| Compound | Symmetry | Theory | Remark | Result |
|---|---|---|---|---|
| Sn2Al3PtCa3 | No. 189 | r²SCAN | - | wavelength (dip in reflectance) 390 nm; reflectance (dip in reflectance) 46 % |
| Cu2YTlF8 | No. 97 | r2SCAN shifted to the HSE06 gap | - | refractive index at long wavelengths 1.61; electronic permittivity 2.61; refractive index at 589 nm 1.63; birefringence at long wavelengths 0.018; birefringence at 589 nm 0.021; Abbe number 40 |
| LaAg(IO3)4 | Cc | r2SCAN+rVV10 | - | mean Bader charge (Ag) 0.75 e; mean Bader charge (La) 2.31 e; mean Bader charge (I) 2.70 e; mean Bader charge (O) -1.16 e |
| TaPd6In | P4/mmm | HSE | doubtful: it includes the strain energy of another functional's geometry | formation energy -0.69 eV/atom |